Computed values

Ti2Mn2Ir2GaAl (space group P-4m2)
functional: DFT-r2SCAN
remark: doubtful
volume of the conventional unit cell: 115.2 Å³
number of formula units Z: 1
volume per atom: 14.40 Å³